Simulation summary

Task: estimate the optPBE-vdW result for trigonal MoRuIrO<sub>6</sub> (molybdenum ruthenium iridium oxide) (P3m1).
Answer: density of states within about 0.4 eV of the Fermi level 0.325 states/eV per atom, spin polarisation near the Fermi level -12.60 % and largest spin moment on one atom 1.648 μB

Task: estimate the HSE12s result for monoclinic intermetallic Ta<sub>2</sub>Nb<sub>7</sub> (C2/m) (2 GPa).
Answer: density of states within about 0.2 eV of the Fermi level 1.181 states/eV per atom

Task: estimate the DFT-r2SCAN result for Ca4ZrNb3N8 (R-3m).
Answer: mean Bader charge (Ca) 1.39 e, mean Bader charge (Zr) 2.24 e, mean Bader charge (Nb) 2.18 e and mean Bader charge (N) -1.79 e

Task: estimate the r²SCAN+rVV10 result for the (011) surface of PBr7 (Pnma) (ending in half a plane of Br over Br, Br, 2 Br and Br and, on the other side, ending in half a plane of Br over Br, Br, PBr, Br, Br, PBr, Br, Br, 2 Br and Br).
Answer: mean surface energy 0.17 J/m² and mean tensile surface stress averaged over directions 0.0 N/m